Computed values

Task: estimate the r²SCAN+rVV10 result for CsCrP2OS6 in C2.
Answer: energy above hull 184 meV/atom, cohesive energy 3.81 eV/atom and density 2.76 g/cm³